First-principles data

At the r²SCAN level, a (001) slab of Ga₅PtU (P4/mmm, No. 123) (outermost layer a half layer of Pt, subsurface 2 Ga) shows an E_surf of 1.34 J/m^2.

At the r²SCAN level, Al₂C₃N₆ (R3̄c, No. 167) (at T = 300 K) shows a κph ∥ a of 12 W/(m·K), a κ_lat (b axis) of 12 W/(m·K) and a κph ∥ c of 18 W/(m·K).

At the r²SCAN level, La₂O₆RhSc (P2₁/c, No. 14) shows a root-mean-square displacement of La along one axis at 298 K of 0.074 Å, a root-mean-square displacement of Sc along one axis at 298 K of 0.063 Å, a root-mean-square displacement of Rh along one axis at 298 K of 0.052 Å and a root-mean-square displacement of O along one axis at 298 K of 0.083 Å.

According to r2SCAN+rVV10, GeSbTe (P-3m1) has a shear modulus μ of 16 GPa and a Young's modulus (Y) of 39 GPa.

According to r2SCAN+SOC, holes in zinc-blende AlP (F-43m) has a thermopower at 900 K for a doping level of 1e+18 cm⁻³ of 740 μV/K, a thermopower at 900 K for a doping level of 1e+19 cm⁻³ of 542 μV/K, a thermopower at 900 K for a doping level of 1e+20 cm⁻³ of 345 μV/K and a thermopower at 900 K for a doping level of 1e+21 cm⁻³ of 160 μV/K.

According to r2SCAN+rVV10, a (101) slab of kesterite Cu₂MgS₄Sn (remark: may be polar) has an E_surf of 0.73 J/m^2.

According to r2SCAN+rVV10 with HSE06 band edges, copper gallium diselenide (110) on a tetragonal barium titanate (110) substrate has a valence band offset of CuGaSe₂ with respect to BaTiO₃ of 2.85 eV and a conduction band offset of CuGaSe₂ with respect to BaTiO₃ of 0.928 eV.

At the HSE06 with independent particles level, MgO₃Pd (P2₁/c, No. 14) shows a constringence from HSE06 hybrid-functional bands of 8.2, an ε∞ (HSE06-IPA) of 6.60 and a linear absorption coefficient at a wavelength of 193 nm from HSE06 hybrid-functional bands of 128.63 per μm.

At the r2SCAN+rVV10 level, CrCs₄S₄ (P4₂/nmc, No. 137) shows a me* of 5.70 m_e.

At the r²SCAN level, Ni₂Sr₃Zn₄ (C2/m, No. 12) shows a width of the energy range where the principal components of Re ε differ in sign of 0.00 eV and an average interband ε₂ between 800 and 2500 nm of 35.

At the r2SCAN+rVV10 level, Ba2InBiO (P21/m) shows a rate of change of the band gap with pressure of -60.8 meV/GPa, a calculated ∂Eg/∂(ln V) of 2.02 eV, a calculated hydrostatic deformation potential of the lowest direct gap (dE/d ln V) of 1.88 eV and a bulk modulus −V(∂P/∂V) of 33.2 GPa.

At the r²SCAN level, K₃N₆NpPa₂ (C2/m, No. 12) shows a maximum spin moment within an atomic sphere of 1.94 μ_B.

At the r2SCAN+rVV10 level, AlScSe₃ (Ama2, No. 40) shows an absolute value of eQV_zz/h at the aluminum nucleus of 3.66 MHz and a highest nuclear quadrupole resonance frequency of aluminum of 1.02 MHz.

According to r2SCAN+U, LaO₈P₂V (C2, No. 5) has an EFG Vzz (La) of -18.3 ×10²¹ V/m², a (Vxx − Vyy)/Vzz at the La site of 0.12, an absolute value of eQV_zz/h at the lanthanum nucleus of 91.1 MHz, a highest nuclear quadrupole resonance frequency of lanthanum of 19.5 MHz, an EFG Vzz (V) of 7.85 ×10²¹ V/m² and a (Vxx − Vyy)/Vzz at the V site of 0.46.

At the DD-r2SCANH with spin-orbit coupling level, AsBiGa₂O₆ (R3, No. 146) shows a calculated Eg of 5.20 eV.

At the r²SCAN level, Rb2PdF2Cl2 (Pmm2) shows a lowest ω_opt(Γ) (< 0 if imaginary) of 68.23 1/cm, an ε∞ (isotropic average) of 2.486 and a directionally averaged long-wavelength refractive index of 1.577.

According to GW (G₀W₀@PBE), rhombohedral CdO₃Sn (+1.5% [112̄0] uniaxial strain) has a calculated Eg of 2.23 eV. In experiments on unstrained CdO3Sn (ilmenite, R-3), the band gap is 3.07 eV.

At the r2SCAN+D3(BJ) level, AsAu₂O₈PSr₂ (Amm2, No. 38) shows an ε∞ (isotropic average) of 3.681 and a directionally averaged long-wavelength refractive index of 1.919.

At the PBEsol+U level, NiO₄W (P2/c, No. 13) shows a frequency of the highest polar LO mode of 885 1/cm.

At the r2SCAN+rVV10 level, La₂PSr (R3̄m, No. 166) shows a real part ε1 of the complex permittivity for 633 nm light of -1.7 and an absorptive part ε2 of the complex permittivity for 633 nm light of 6.2.

At the r2SCAN+rVV10 level, AuLa₂RbS₄ (Cmcm, No. 63) shows an occupied Au 5d band center relative to the valence band maximum of -3.53 eV, a 3p-projected electron count per S site in the occupied bands of 4.8 and an occupied S 3p band center relative to the valence band maximum of -2.32 eV.

According to MACE-MPA-0 (machine-learned potential), MoV₃ (Immm, No. 71) has a bulk elastic modulus of 213 GPa.

At the HSE06 level, AsCaFeO₅ (P2₁2₁2₁, No. 19) shows a calculated Eg of 3.37 eV.

At the r²SCAN level, BiO₆RuY (P3̄1c, No. 163) shows a worst-axis resistivity scaling figure of merit ρ0 × λ of 72.5 ×10⁻¹⁶ Ω m² and a current spin polarization of 17 %.